DFT results

DFT-HSE06 gives YCuMg<sub>2</sub>W<sub>4</sub>O<sub>16</sub> [P2/c] a unit cell volume (48 atoms) of 561.6 Å³.
r2SCAN+rVV10 gives CsAuTe [P-6m2] a unit cell volume of 107.1 Å³, a number of formula units Z of 1 and a volume per atom of 35.70 Å³.
PET-OMAD-S (machine-learned potential) predicts that CsCl-type RuSc has a unit cell volume of 31.68 Å³, a number of atoms in the cell of 2 and a volume per atom of 15.84 Å³.
r2SCAN+D3(BJ) gives BaSb2O4 [R-3m] a unit cell volume (hexagonal axes) of 406.2 Å³, a number of formula units Z of 3 and a volume per atom of 19.34 Å³.
LAK predicts that Sn2P2S6 [Pc] (remark: it relaxed far from the starting structure) has a unit cell volume (20 atoms) of 519.0 Å³ and a volume per atom of 25.95 Å³.
PET-OMat-S (machine-learned potential) predicts that TaN [P6<sub>3</sub>/mmc] has a unit cell volume of 87.43 Å³ and a number of atoms in the cell of 8.
r2SCAN+U gives La<sub>2</sub>MnVO<sub>6</sub> [R-3] a unit cell volume (hexagonal axes, Z = 3) of 372.0 Å³.
DFT-r2SCAN predicts that K2LiVO4 [C2/m] has a unit cell volume (Z = 4) of 480.6 Å³.
DFT-PBEsol predicts that Ta<sub>3</sub>RhPt<sub>2</sub> [P4/mmm] has a unit cell volume (6 atoms) of 94.28 Å³ and a volume per atom of 15.71 Å³.
r2SCAN+rVV10 predicts that Tl<sub>3</sub>BS<sub>4</sub> [C2] has a unit cell volume of 396.5 Å³ and a number of atoms in the cell of 16.
revPBE0 predicts that Ba<sub>2</sub>SeTe [P4/mmm] has a unit cell volume of 164.7 Å³ and a number of formula units Z of 1.
SevenNet-l3i5 (machine-learned potential) predicts that D022 VNi<sub>3</sub> has a unit cell volume (Z = 2) of 89.19 Å³.
r2SCAN+rVV10 predicts that Zr<sub>2</sub>SiAs<sub>3</sub> [P-4m2] has a unit cell volume of 110.3 Å³ and a number of formula units Z of 1.
SCAN+rVV10 predicts that Y<sub>2</sub>O<sub>2</sub>BrI [P4mm] has a unit cell volume (6 atoms) of 131.8 Å³.
r2SCAN+rVV10 gives KTl<sub>2</sub>Bi [Fm-3m] a unit cell volume of 511.8 Å³, a number of atoms in the cell of 16 and a volume per atom of 31.99 Å³.
DFT-PBEsol gives Sn<sub>2</sub>BiTaO<sub>6</sub> [Pmm2] a unit cell volume (Z = 1) of 163.9 Å³.